Computed values

## tetragonal aluminum orthotantalate in I4_1/a
DFT-r2SCAN results
C16: 33.0 GPa

## trigonal manganous iodide in P-3m1
r²SCAN+U+rVV10 results
formation energy per atom: -0.8 eV/atom
experiment: formation enthalpy = -58 kcal/mol (298 K)

## fluorite-type platinum dialuminide in Fm-3m
DFT-r2SCAN results
ρ_calc: 8.04 g/cm³
energy relative to competing phases: -30 meV/atom
cohesion energy: 5.25 eV/atom
total DOS at the Fermi energy: 0.38 per eV per atom
experiment: density = 7.963 g/cm³ (X-ray)

## monoclinic Cs2VCl4F2 in C2/m
r²SCAN+U+rVV10 results
net spin moment: 0.0 μ_B/atom

## orthorhombic Na3Ca2NbO6 in Fddd
r²SCAN shifted to the HSE06 gap results
refractive index for 589 nm light polarised parallel to the a-axis: 1.88
real part of the refractive index for E ∥ b at 589 nm: 1.90
refractive index along the c axis at 589 nm: 1.91

## orthorhombic ordered Mg0.5Hg0.5Se in Pmn2_1, antimony substituting for selenium (next to 1 Hg and 3 Mg), 1 out of 16
SCAN+rVV10 results
theoretical largest energy gap near the Fermi level: 0.475 eV
theoretical occupied-unoccupied gap: 0.000 eV

## rock-salt CdS in Fm-3m, Cd 3d5/2 core level
DFT-HSE06 results
binding energy below the valence band edge: 401.51 eV

## trigonal CaCd2As2 in P-3m1
HSE06 + SOC results
intrinsic σ/τ at 600 K: 0.00054 ×10¹⁸ per Ω m s
intrinsic σ/τ at 900 K: 0.018 ×10¹⁸ per Ω m s

## NaSr2O6I in R-3
rMGGAC results
CBM effective mass: 0.62 m0

## tetragonal Sr2Au3Zn5 in P-4m2
DFT-r2SCAN results
lightness in the CIE L*a*b* color space: 88
a* coordinate in CIELAB color space: -6
CIELAB yellow-blue coordinate b*: 9
chroma C*: 11

## Cs2PtH6 in Fm-3m, holes
HSE06 + SOC results
thermopower S with 1e+18 carriers/cm³ at 900 K: 822 uV/K
thermopower S with 1e+19 carriers/cm³ at 900 K: 624 uV/K
thermopower S with 1e+20 carriers/cm³ at 900 K: 425 uV/K
thermopower S with 1e+21 carriers/cm³ at 900 K: 228 uV/K

## cubic LaCu3Ru4O12 in Im-3
DFT-r2SCAN results
mean atomic volume: 10 A^3/atom